Computed values

formula; space group; theory; result
KSrAsO4·8H2O; I41md; r²SCAN; "field gradient Vzz (K) 1.04 ×10²¹ V/m²; field gradient's asymmetry (K) 0.52; quadrupole coupling size (K) 1.52 MHz; highest NQR line (K) 0.793 MHz; field gradient Vzz (Sr) -3.68 ×10²¹ V/m²; field gradient's asymmetry (Sr) 0.95"
Cr3Pd12Cu; P4/mmm, tetragonal; r²SCAN; "field gradient Vzz (Cu) 0.28 ×10²¹ V/m²; field gradient's asymmetry (Cu) 0.00; quadrupole coupling size (Cu) 1.46 MHz; highest NQR line (Cu) 0.732 MHz"
Sr4Au5Ge2; P2/m, monoclinic; r²SCAN; "field gradient Vzz (Ge) 3.29 ×10²¹ V/m²; quadrupole coupling size (Ge) 15.6 MHz; highest NQR line (Ge) 2.58 MHz"
Sr2LaSi6; P6/mmm, hexagonal; r²SCAN; "field gradient Vzz (Sr) 0.06 ×10²¹ V/m²; field gradient's asymmetry (Sr) 0.00; quadrupole coupling size (Sr) 0.446 MHz; highest NQR line (Sr) 0.074 MHz; field gradient Vzz (La) -0.93 ×10²¹ V/m²; field gradient's asymmetry (La) 0.00"
V3Ru; Immm, orthorhombic; r²SCAN; "field gradient Vzz (Ru) 5.02 ×10²¹ V/m²; field gradient's asymmetry (Ru) 0.22; quadrupole coupling size (Ru) 55.9 MHz; highest NQR line (Ru) 16.6 MHz"
YPd4GaAl2; R-3m, rhombohedral; r²SCAN; "field gradient Vzz (Al) 2.34 ×10²¹ V/m²; field gradient's asymmetry (Al) 0.00; quadrupole coupling size (Al) 8.31 MHz; highest NQR line (Al) 2.49 MHz"
MnGaSe3; Pnma, orthorhombic; r²SCAN; "field gradient Vzz (Mn) 0.87 ×10²¹ V/m²; field gradient's asymmetry (Mn) 0.40; quadrupole coupling size (Mn) 6.96 MHz; highest NQR line (Mn) 2.03 MHz; field gradient Vzz (Ga) -0.91 ×10²¹ V/m²; field gradient's asymmetry (Ga) 0.46"
Ru2Sb3P; Pm, monoclinic; r²SCAN; "field gradient Vzz (P) -7.23 ×10²¹ V/m²; field gradient's asymmetry (P) 0.11"
Nb4FeP; P4/mcc, tetragonal; r²SCAN; "field gradient Vzz (Nb) 3.68 ×10²¹ V/m²; field gradient's asymmetry (Nb) 0.79; quadrupole coupling size (Nb) 28.5 MHz; highest NQR line (Nb) 4.50 MHz; field gradient Vzz (Fe) 0.47 ×10²¹ V/m²; field gradient's asymmetry (Fe) 0.00"
Ag2AuGeTe4; I-42m, tetragonal; r²SCAN+rVV10; "field gradient Vzz (Ag) -3.25 ×10²¹ V/m²; field gradient's asymmetry (Ag) 0.00; field gradient Vzz (Ge) -0.21 ×10²¹ V/m²; field gradient's asymmetry (Ge) 0.00; quadrupole coupling size (Ge) 1.01 MHz; highest NQR line (Ge) 0.168 MHz"
LiSc(IO3)4; P-1, triclinic; r²SCAN+rVV10; "field gradient Vzz (Li) 0.09 ×10²¹ V/m²; field gradient's asymmetry (Li) 0.21; quadrupole coupling size (Li) 0.087 MHz; highest NQR line (Li) 0.044 MHz; field gradient Vzz (Sc) -2.01 ×10²¹ V/m²; field gradient's asymmetry (Sc) 0.98"
Y3TiBi5; P63/mcm; r²SCAN+rVV10; "field gradient Vzz (Y) 1.71 ×10²¹ V/m²; field gradient's asymmetry (Y) 0.06; field gradient Vzz (Ti) -4.06 ×10²¹ V/m²; field gradient's asymmetry (Ti) 0.00; quadrupole coupling size (Ti) 24.2 MHz; highest NQR line (Ti) 5.19 MHz"
Ba2RhBiN; P4/mmm, tetragonal; r²SCAN+rVV10; "field gradient Vzz (Ba) 12.9 ×10²¹ V/m²; field gradient's asymmetry (Ba) 0.42; quadrupole coupling size (Ba) 73.3 MHz; highest NQR line (Ba) 37.7 MHz; field gradient Vzz (Rh) -18.5 ×10²¹ V/m²; field gradient's asymmetry (Rh) 0.00"
NaTi2SbO6; P4mm, tetragonal; r²SCAN; "field gradient Vzz (Na) 0.65 ×10²¹ V/m²; field gradient's asymmetry (Na) 0.00; quadrupole coupling size (Na) 1.64 MHz; highest NQR line (Na) 0.820 MHz; field gradient Vzz (Ti) -1.29 ×10²¹ V/m²; field gradient's asymmetry (Ti) 0.70"
Y2SnC; R-3m; r²SCAN; "field gradient Vzz (Y) 1.40 ×10²¹ V/m²; field gradient's asymmetry (Y) 0.00; field gradient Vzz (Sn) -40.6 ×10²¹ V/m²; field gradient's asymmetry (Sn) 0.00; field gradient Vzz (C) 0.45 ×10²¹ V/m²; field gradient's asymmetry (C) 0.00"
LaIn5; Immm, orthorhombic; r²SCAN; "field gradient Vzz (La) -2.40 ×10²¹ V/m²; field gradient's asymmetry (La) 0.85; quadrupole coupling size (La) 11.9 MHz; highest NQR line (La) 2.36 MHz"